Simulation summary

| Formula | Space group | Method | Remark | Result |
|---|---|---|---|---|
| Zn6S3Se2Te | R3m | Stillinger-Weber (force field) | - | volume of the unit cell (hexagonal axes) 809.5 Å³; number of formula units Z 3 |
| tetragonal Hf2 Hg1 Pd9 | P4/mmm | DFT (r2SCAN) | - | volume of the unit cell 191.2 Å³; number of atoms in the cell 12 |
| tetragonal Fe3 Mn1 | P4/mmm | DFT-PBEsol | - | volume of the unit cell (4 atoms) 42.97 Å³; volume per atom 10.74 Å³ |
| orthorhombic Ga4 Hf1 Si1 Ta1 Zn1 | Pmm2 | DFT (r2SCAN) | - | volume of the unit cell 126.1 Å³; number of formula units Z 1 |
| ZrGe2SiO8 | Cmm2 | PET-OMat-S (machine-learned potential) | - | volume of the unit cell 243.6 Å³; number of atoms in the cell 24 |
| tetragonal In1 Ir2 Ti1 | I4/mmm | BLYP | - | volume of the unit cell 134.7 Å³; number of formula units Z 2 |
| tetragonal Nd1 O1 Sb1 Ta1 | P4/nmm | SevenNet-l3i5 (machine-learned potential) | - | volume of the unit cell (Z = 2) 169.0 Å³ |
| rock-salt RbBr | Fm-3m | DFT (r2SCAN) | - | volume of the unit cell (8 atoms) 332.3 Å³ |
| tetragonal Ni4 Pd1 Pt3 | P4mm | PET-OMat-S (machine-learned potential) | - | volume of the unit cell 106.1 Å³; number of atoms in the cell 8 |
| trigonal S2 Te1 Zn3 | P3m1 | SevenNet-0 (machine-learned potential) | - | volume of the unit cell 139.0 Å³; number of atoms in the cell 6 |
| cubic Mo1 Ni1 Ti2 | Fm-3m | AM05 | - | volume of the unit cell 224.4 Å³; number of atoms in the cell 16 |
| orthorhombic Cu2 Y1 | Imma | DFT-PBEsol | - | volume of the unit cell 205.5 Å³; number of formula units Z 4 |
| orthorhombic Ca7 N6 Sn1 | Ibam | DFT (r2SCAN) | - | volume of the unit cell 944.7 Å³; number of formula units Z 4 |
| trigonal As1 Ga3 In1 Sb3 | P3m1 | DFT (r2SCAN) | - | volume of the unit cell (8 atoms) 230.9 Å³; volume per atom 28.86 Å³ |
| rhombohedral S3 Se3 Ti2 Zr1 | R3 | DFT (LDA) | - | volume of the unit cell (hexagonal axes) 536.0 Å³; number of atoms in the cell 27 |
| monoclinic Mg1 S4 Zn3 | Pm | PET-OMat-S (machine-learned potential) | - | volume of the unit cell (8 atoms) 167.5 Å³ |
| wurtzite MgO | P6_3mc | PET-OMat-S (machine-learned potential) | - | volume of the unit cell (Z = 2) 48.83 Å³ |
| trigonal Ag2 Hg2 La1 Mg1 | P-3m1 | PET-MAD-S 1.6 (machine-learned potential) | - | volume of the unit cell 137.4 Å³; number of formula units Z 1; volume per atom 22.90 Å³ |
| diamond (C) | - | Tersoff (force field) | - | volume of the unit cell (8 atoms) 45.33 Å³ |
| PbSi23 | P3m1 | DFT (r2SCAN) | - | volume of the unit cell (Z = 1) 499.0 Å³ |
| trigonal Al7 C1 | P321 | DFT (r2SCAN) | - | volume of the unit cell 1055 Å³; number of atoms in the cell 72 |
| tetragonal Co1 O1 | P4_2/mmc | DFT-PBEsol | - | volume of the unit cell (4 atoms) 36.75 Å³; volume per atom 9.186 Å³ |
| tetragonal Ag1 Nb1 | P4/nmm | DFT-PBE | - | volume of the unit cell 73.33 Å³; number of atoms in the cell 4 |
| hexagonal Xe | P6_3/mmc | r²SCAN+D3(BJ) | doubtful: two programs disagree under rVV10 | volume of the unit cell 122.3 Å³; number of atoms in the cell 2 |